compound & space group & system & functional & remark & result \\
\hline
keatite silica(101) surface & - & SiO termination above O & r²SCAN & - & filled surface states above valence top 2.87 eV; empty surface states below conduction bottom 1.35 eV; tensile surface stress averaged over directions -0.1 N/m \\
ammonium beryllium phosphate(010) surface & Pna2$_1$, No. 33 & H termination above O, H and N & r²SCAN & - & filled surface states above valence top 0.17 eV; empty surface states below conduction bottom 0.11 eV; tensile surface stress averaged over directions -0.1 N/m \\
Zr$_3$O$_3$N$_2$(010) surface & Cm, No. 8 & Zr$_3$O$_3$N$_2$ termination above Zr$_3$O$_3$N$_2$ & r²SCAN & - & filled surface states above valence top 0.55 eV; tensile surface stress averaged over directions 1.6 N/m \\
Nd(ClO4)3 & P63/m & (10-11) surface, ending in O (out of 4 O) over O (out of ClO), O (out of ClO), Cl (out of ClO), O, Cl (out of ClO), 3 O (out of 4 O) and O & r²SCAN & 4f levels left out & filled surface states above valence top 0.54 eV; tensile surface stress averaged over directions 0.7 N/m \\
Na$_3$GaS$_3$(100) surface & P2$_1$/c, No. 14 & S termination above Na & r²SCAN & - & filled surface states above valence top 0.22 eV; tensile surface stress averaged over directions 0.1 N/m \\
neodymium orthoferrite perovskite(100) surface & - & 2 O termination above Nd & r²SCAN+U & 4f levels left out & filled surface states above valence top 0.24 eV; tensile surface stress averaged over directions 1.0 N/m \\
Ba$_2$SrO$_3$(10$\bar{1}$2) surface & P$\bar{3}$m1, No. 164 & Ba$_2$SrO$_3$ termination above Ba$_2$SrO$_3$ & r²SCAN & - & filled surface states above valence top 0.17 eV; tensile surface stress averaged over directions 1.6 N/m \\
La2SiO5 & P21/c & (100) surface, ending in O over La & r²SCAN & - & filled surface states above valence top 0.41 eV; empty surface states below conduction bottom 0.63 eV; tensile surface stress averaged over directions 1.7 N/m \\
Ba$_2$NiTeO$_6$(11$\bar{2}$0) surface & R$\bar{3}$m, No. 166 & 2 O termination above Ba$_2$NiTeO$_2$ & r²SCAN+U & - & filled surface states above valence top 0.41 eV; empty surface states below conduction bottom 0.13 eV; tensile surface stress averaged over directions -0.1 N/m \\
MgS & R3m & (11-20) surface, ending in MgS over MgS & r²SCAN & - & filled surface states above valence top 0.14 eV; tensile surface stress averaged over directions 0.1 N/m \\
wurtz-stannite AgCd2GaSe4 & Pmn21 & (010) surface, ending in Cd2Se2 over GaSe & r²SCAN+rVV10 & - & filled surface states above valence top 0.10 eV; tensile surface stress averaged over directions 0.3 N/m \\
Ba$_2$YAlO$_5$(10$\bar{1}$) surface & P2$_1$/c, No. 14 & half a plane of Ba termination above Ba, O, O, YO$_2$, Al$_2$O$_2$, YO$_2$, O, O, Ba and 2 Ba & r²SCAN & - & filled surface states above valence top 0.21 eV; tensile surface stress averaged over directions 1.2 N/m \\
Sr2MnSi2O7 & P-421m & (110) surface, ending in half a plane of Mn over 2 O & r²SCAN+U & - & filled surface states above valence top 0.45 eV; empty surface states below conduction bottom 0.19 eV; tensile surface stress averaged over directions 0.7 N/m \\
pyrite-type magnesium ditelluride(210) surface & Pa$\bar{3}$, No. 205 & half a plane of Te termination above half a plane of Mg, half a plane of Te and Te & r²SCAN+rVV10 & - & filled surface states above valence top 0.10 eV; tensile surface stress averaged over directions 0.6 N/m \\
Ag$_2$InSbS$_4$(100) surface & Pmn2$_1$, No. 31 & Ag termination above S & r²SCAN+rVV10 & - & filled surface states above valence top 0.27 eV; tensile surface stress averaged over directions -1.0 N/m \\
C$_{24}$H$_{22}$Na$_2$O$_{12}$P$_4$(110) surface & P$\bar{1}$, No. 2 & H (out of H$_3$C$_2$PO) termination above 2 O, HO, half a plane of H, half a plane of H, HC, P, H$_2$C$_2$PO (out of H$_3$C$_2$PO) and C & r²SCAN+rVV10 & - & filled surface states above valence top 0.21 eV; tensile surface stress averaged over directions 0.3 N/m \\